Calculated properties

Q: What does r²SCAN give for CrTc$_2$W in Fm$\bar{3}$m, No. 225?
A: The shear modulus is 124 GPa and the Young's modulus is 324 GPa.

Task: estimate the r²SCAN result for Sc2MnFeGe2C in Cm.
Answer: elastic constant (C46) 0.5 GPa

Task: estimate the r²SCAN result for La$_2$Pd$_4$Sn$_3$Y in P$\bar{4}$m2, No. 115.
Answer: nearest neighbours (Pd–Sn) 2.60 Å, nearest neighbours (Y–Pd) 2.80 Å and nearest neighbours (La–Pd) 3.38 Å

Task: estimate the r²SCAN result for MgZnMo2N4 in P-3m1.
Answer: magnetic moment 0.00 μB/atom

Task: estimate the r2SCAN+rVV10 result for C10H9IO2S in P-1.
Answer: nearest neighbours (C–H) 1.08 Å, nearest neighbours (C–C) 1.37 Å, nearest neighbours (C–O) 1.37 Å, nearest neighbours (O–S) 1.50 Å and nearest neighbours (C–I) 2.11 Å

Task: estimate the r²SCAN result for Ga2Al2N3P in P3m1 (at 5 GPa).
Answer: lowest optical phonon at the zone centre (negative if imaginary) 82.37 cm⁻¹

Task: estimate the r²SCAN result for Co$_4$S$_8$Sn in F$\bar{4}$3m, No. 216.
Answer: largest longitudinal e 0.06 C/m², largest longitudinal d 0.5 pC/N, largest shear d 0.9 pC/N, size of hydrostatic d 0.0 pC/N, largest longitudinal g 4.4 mV m/N and largest thickness coupling k2 0.0 %

Task: estimate the r²SCAN result for NaPrP2S6 in P21/c.
Answer: bulk over shear modulus 2.11, longitudinal sound speed 3.98 km/s, transverse sound speed 2.15 km/s, mean sound speed 2.39 km/s, Debye temperature 251 K and minimum lattice thermal conductivity 0.57 W/(m K)